{"formula": "chalcopyrite CuGaTe2", "sg": "#122", "case": "uniaxial [110] strain of -1.5%", "xc": "GGA-PBEsol", "softest optical mode frequency at q = 0 (negative if unstable) [1/cm]": 55.25}
{"formula": "LaCu3Si", "sg": "#99", "xc": "GGA-PBEsol", "softest optical mode frequency at q = 0 (negative if unstable) [1/cm]": 71.60}
{"formula": "Ba2SnGe", "sg": "#38", "xc": "MACE-MPA-0 (machine-learned potential)", "softest optical mode frequency at q = 0 (negative if unstable) [1/cm]": 55.28}
{"formula": "VTiSi2C4", "sg": "P3m1", "xc": "r²SCAN", "softest optical mode frequency at q = 0 (negative if unstable) [1/cm]": 102.1}
{"formula": "Ca2CdNi2", "sg": "#71", "xc": "GGA-PBEsol", "softest optical mode frequency at q = 0 (negative if unstable) [1/cm]": 100.7}
{"formula": "open-framework Si (Si24)", "sg": "Cmcm", "xc": "SevenNet-l3i5 (machine-learned potential)", "softest optical mode frequency at q = 0 (negative if unstable) [1/cm]": 57.65}
{"formula": "CaMg3Ta2N6", "sg": "#1", "xc": "GGA-PBEsol", "softest optical mode frequency at q = 0 (negative if unstable) [1/cm]": 132.7, "mean electronic dielectric constant ε∞": 5.391, "zero-frequency electronic refractive index (directional average)": 2.322}
{"formula": "Ta2NbC2Si", "sg": "#107", "xc": "HSE", "softest optical mode frequency at q = 0 (negative if unstable) [1/cm]": 93.73}
{"formula": "V2CO", "sg": "P63/mmc", "xc": "PET-MAD-S 1.6 (machine-learned potential)", "softest optical mode frequency at q = 0 (negative if unstable) [1/cm]": 93.10}
{"formula": "MgCdSTe", "sg": "#156", "case": "uniaxial [0001] strain of +1%", "xc": "PET-OMat-S+D3(BJ) (machine-learned potential)", "softest optical mode frequency at q = 0 (negative if unstable) [1/cm]": 34.67}
{"formula": "Heusler MnCo2Si", "sg": "#225", "case": "(001)-plane biaxial strain: -0.5%", "xc": "PET-OMat-S (machine-learned potential)", "softest optical mode frequency at q = 0 (negative if unstable) [1/cm]": 238.9}
{"formula": "MgMoN2", "sg": "#194", "case": "uniaxial [11-20] strain of +0.8%", "xc": "GGA-PBEsol", "softest optical mode frequency at q = 0 (negative if unstable) [1/cm]": 120.2, "mean phonon thermal conductivity κph at a temperature of 300 K [W m⁻¹ K⁻¹]": 53.89, "κL perpendicular to c at 300 K [W m⁻¹ K⁻¹]": 66.89, "κL,c(300 K) [W m⁻¹ K⁻¹]": 27.89, "average κL at 300 K (isotopically pure) [W m⁻¹ K⁻¹]": 65.88}
{"formula": "InGa2BSb3P", "sg": "#8", "xc": "r²SCAN", "softest optical mode frequency at q = 0 (negative if unstable) [1/cm]": 34.54}
{"formula": "NbRuCuAl", "sg": "#216", "xc": "LDA", "softest optical mode frequency at q = 0 (negative if unstable) [1/cm]": 128.1}
{"formula": "MgYIr2Ga2", "sg": "P-3m1", "xc": "SevenNet-0 (machine-learned potential)", "softest optical mode frequency at q = 0 (negative if unstable) [1/cm]": 63.12}
{"formula": "Mo3Rh", "sg": "Fm-3m", "xc": "BEEF-vdW", "softest optical mode frequency at q = 0 (negative if unstable) [1/cm]": -105.8}